| Compound | Method | Power factor S²σ at optimal electron doping at 600 K for a relaxation time of 10 fs [μW/(cm K²)] | p-type power factor maximised over carrier concentration at 600 K for a 10 fs scattering time [μW/(cm K²)] |
|---|---|---|---|
| kesterite-type CZTSe | a relaxation time of 10 fs in r2SCAN with spin-orbit coupling | 11.9 | 41.6 |